Computed values

SrGaGeH (space group P3m1) | PET-OMAD-S (machine-learned potential) | lowest zone-centre optic mode frequency (negative when imaginary): 112.6 cm⁻¹ | direction-averaged CLTE at room temperature: 20.52 ppm/°C | α⊥c(300 K): 6.491 ppm/°C | c-axis coefficient of thermal expansion (CTE) at room temperature: 48.58 ppm/°C | Grüneisen parameter at room temperature: 1.612 | Cp (300 K): 80.16 J/(mol K)